Calculated properties

When tetragonal WCo2Pt intermetallic (space group I-4m2) is calculated with r2SCAN (remark: metallic, and in good metals electrons carry most of the heat), the bulk over shear modulus is 2.14, the longitudinal sound speed is 5.10 km/s, the transverse sound speed is 2.74 km/s, the mean sound speed is 3.06 km/s, the Debye temperature is 387 K and the minimum lattice thermal conductivity is 1.1 W/(m K). When tetragonal cesium copper titanium selenide Cs2Cu2TiSe4 (space group P42/mcm) is calculated with r2SCAN+rVV10, the bulk over shear modulus is 1.62, the longitudinal sound speed is 3.48 km/s, the transverse sound speed is 2.02 km/s, the mean sound speed is 2.24 km/s, the Debye temperature is 223 K and the minimum lattice thermal conductivity is 0.47 W/(m K). When orthorhombic V2NiPd3 intermetallic (space group Pmm2) is calculated with r2SCAN (remark: metallic, and in good metals electrons carry most of the heat), the bulk over shear modulus is 2.33, the longitudinal sound speed is 5.41 km/s, the transverse sound speed is 2.83 km/s, the mean sound speed is 3.16 km/s, the Debye temperature is 394 K and the minimum lattice thermal conductivity is 1.1 W/(m K). We ran r2SCAN on tetragonal platinum chromium titanium oxide PtCrTiO6 (space group P42nm) and found that its bulk over shear modulus is 2.49, its longitudinal sound speed is 7.36 km/s, its transverse sound speed is 3.77 km/s, its mean sound speed is 4.22 km/s, its Debye temperature is 578 K and its minimum lattice thermal conductivity is 1.8 W/(m K). We ran r2SCAN on monoclinic Sc4GeAsS2 (space group P2/m) (remark: metallic, and in good metals electrons carry most of the heat) and found that its bulk over shear modulus is 1.45, its longitudinal sound speed is 6.45 km/s, its transverse sound speed is 3.87 km/s, its mean sound speed is 4.28 km/s, its Debye temperature is 475 K and its minimum lattice thermal conductivity is 1.1 W/(m K). We ran r2SCAN on NbNiAuZn (space group P4mm) (remark: metallic, and in good metals electrons carry most of the heat) and found that its bulk over shear modulus is 3.43, its longitudinal sound speed is 4.49 km/s, its transverse sound speed is 2.06 km/s, its mean sound speed is 2.32 km/s, its Debye temperature is 282 K and its minimum lattice thermal conductivity is 0.80 W/(m K). We ran r2SCAN on hexagonal Ca2LaCu6 intermetallic (space group P6/mmm) (remark: metallic, and in good metals electrons carry most of the heat) and found that its bulk over shear modulus is 2.99, its longitudinal sound speed is 4.04 km/s, its transverse sound speed is 1.94 km/s, its mean sound speed is 2.18 km/s, its Debye temperature is 240 K and its minimum lattice thermal conductivity is 0.60 W/(m K). When monoclinic yttrium hafnium nitride YHf5N6 (space group C2/m) is calculated with r2SCAN (remark: metallic, and in good metals electrons carry most of the heat), the bulk over shear modulus is 1.58, the longitudinal sound speed is 6.26 km/s, the transverse sound speed is 3.67 km/s, the mean sound speed is 4.07 km/s, the Debye temperature is 529 K and the minimum lattice thermal conductivity is 1.4 W/(m K). When tetragonal MoPt9Cu2 intermetallic (space group P4/mmm) is calculated with r2SCAN (remark: metallic, and in good metals electrons carry most of the heat), the bulk over shear modulus is 2.85, the longitudinal sound speed is 4.50 km/s, the transverse sound speed is 2.20 km/s, the mean sound speed is 2.47 km/s, the Debye temperature is 300 K and the minimum lattice thermal conductivity is 0.83 W/(m K). When tetragonal CoPt5Cu4 intermetallic (space group P4/mmm) is calculated with r2SCAN (remark: metallic, and in good metals electrons carry most of the heat), the bulk over shear modulus is 2.91, the longitudinal sound speed is 4.44 km/s, the transverse sound speed is 2.15 km/s, the mean sound speed is 2.42 km/s, the Debye temperature is 303 K and the minimum lattice thermal conductivity is 0.86 W/(m K). When YTaIr (space group Imma) is calculated with r2SCAN (remark: metallic, and in good metals electrons carry most of the heat), the bulk over shear modulus is 2.42, the longitudinal sound speed is 4.50 km/s, the transverse sound speed is 2.32 km/s, the mean sound speed is 2.60 km/s, the Debye temperature is 286 K and the minimum lattice thermal conductivity is 0.70 W/(m K). When monoclinic Au5Zn2Ga2 intermetallic (space group C2/m) is calculated with r2SCAN (remark: metallic, and in good metals electrons carry most of the heat), the bulk over shear modulus is 5.76, the longitudinal sound speed is 3.00 km/s, the transverse sound speed is 1.13 km/s, the mean sound speed is 1.28 km/s, the Debye temperature is 145 K and the minimum lattice thermal conductivity is 0.42 W/(m K). When tetragonal MnNi2 intermetallic (space group I41/amd) is calculated with r2SCAN (remark: metallic, and in good metals electrons carry most of the heat), the bulk over shear modulus is 2.05, the longitudinal sound speed is 5.89 km/s, the transverse sound speed is 3.21 km/s, the mean sound speed is 3.58 km/s, the Debye temperature is 471 K and the minimum lattice thermal conductivity is 1.3 W/(m K). We ran r2SCAN on rhombohedral RhIr2Sn4 intermetallic (space group R-3m) (remark: metallic, and in good metals electrons carry most of the heat) and found that its bulk over shear modulus is 2.77, its longitudinal sound speed is 4.35 km/s, its transverse sound speed is 2.15 km/s, its mean sound speed is 2.41 km/s, its Debye temperature is 263 K and its minimum lattice thermal conductivity is 0.65 W/(m K). When monoclinic La2Ag3Au2 intermetallic (space group C2/m) is calculated with r2SCAN (remark: metallic, and in good metals electrons carry most of the heat), the bulk over shear modulus is 3.37, the longitudinal sound speed is 3.28 km/s, the transverse sound speed is 1.51 km/s, the mean sound speed is 1.70 km/s, the Debye temperature is 177 K and the minimum lattice thermal conductivity is 0.43 W/(m K). We ran r2SCAN on Y4Pt3Ga (space group Pmm2) (remark: metallic, and in good metals electrons carry most of the heat) and found that its bulk over shear modulus is 3.09, its longitudinal sound speed is 3.90 km/s, its transverse sound speed is 1.85 km/s, its mean sound speed is 2.09 km/s, its Debye temperature is 220 K and its minimum lattice thermal conductivity is 0.53 W/(m K). When MgHf3Ru2 (space group P4/mmm) is calculated with r2SCAN (remark: metallic, and in good metals electrons carry most of the heat), the bulk over shear modulus is 1.72, the longitudinal sound speed is 4.55 km/s, the transverse sound speed is 2.60 km/s, the mean sound speed is 2.89 km/s, the Debye temperature is 328 K and the minimum lattice thermal conductivity is 0.79 W/(m K). We ran r2SCAN on orthorhombic yttrium ruthenium aluminum carbide YRu2AlC (space group Cmcm) (remark: metallic, and in good metals electrons carry most of the heat) and found that its bulk over shear modulus is 2.86, its longitudinal sound speed is 5.83 km/s, its transverse sound speed is 2.84 km/s, its mean sound speed is 3.20 km/s, its Debye temperature is 381 K and its minimum lattice thermal conductivity is 1.0 W/(m K). When cubic tungsten iron silicide WFeSi (space group F-43m) is calculated with r2SCAN, the bulk over shear modulus is 1.84, the longitudinal sound speed is 6.39 km/s, the transverse sound speed is 3.58 km/s, the mean sound speed is 3.99 km/s, the Debye temperature is 493 K and the minimum lattice thermal conductivity is 1.3 W/(m K). When tetragonal lanthanum scandium bismuth antimonide La2Sc2BiSb (space group I4mm) is calculated with r2SCAN+rVV10 (remark: metallic, and in good metals electrons carry most of the heat), the bulk over shear modulus is 1.89, the longitudinal sound speed is 4.01 km/s, the transverse sound speed is 2.23 km/s, the mean sound speed is 2.49 km/s, the Debye temperature is 240 K and the minimum lattice thermal conductivity is 0.50 W/(m K). When Mg4GaSn5 (space group P4/mmm) is calculated with r2SCAN (remark: metallic, and in good metals electrons carry most of the heat), the bulk over shear modulus is 4.36, the longitudinal sound speed is 3.49 km/s, the transverse sound speed is 1.46 km/s, the mean sound speed is 1.66 km/s, the Debye temperature is 172 K and the minimum lattice thermal conductivity is 0.44 W/(m K). We ran r2SCAN on orthorhombic La2Ag3Al5 intermetallic (space group Ibam) (remark: metallic, and in good metals electrons carry most of the heat) and found that its bulk over shear modulus is 1.89, its longitudinal sound speed is 4.90 km/s, its transverse sound speed is 2.73 km/s, its mean sound speed is 3.04 km/s, its Debye temperature is 327 K and its minimum lattice thermal conductivity is 0.75 W/(m K). We ran r2SCAN on monoclinic Ca4RhAu intermetallic (space group C2/c) (remark: metallic, and in good metals electrons carry most of the heat) and found that its bulk over shear modulus is 2.29, its longitudinal sound speed is 3.52 km/s, its transverse sound speed is 1.85 km/s, its mean sound speed is 2.07 km/s, its Debye temperature is 202 K and its minimum lattice thermal conductivity is 0.43 W/(m K). When perovskite LaTiO3 (space group Pnma) is calculated with r2SCAN+U, the bulk over shear modulus is 2.56, the longitudinal sound speed is 6.43 km/s, the transverse sound speed is 3.26 km/s, the mean sound speed is 3.65 km/s, the Debye temperature is 467 K and the minimum lattice thermal conductivity is 1.3 W/(m K).